Simulation summary

According to HSE06, ZrTa3Ga2 [Fmm2] has a cell volume of 420.1 Å³ and a number of atoms in the cell of 24.

At the PBE level, Tl2HgO2F4 [Ccce] shows a cell volume (Z = 4) of 533.5 Å³.

At the PBE0 level, K3CdB5O10 [P21/c] (remark: it relaxed far from the starting structure) shows a cell volume of 1105 Å³ and a number of formula units Z of 4.

According to PBEsol, Mn4N [Pm-3m] (remark: doubtful) has a cell volume (Z = 1) of 50.20 Å³ and a volume per atom of 10.04 Å³.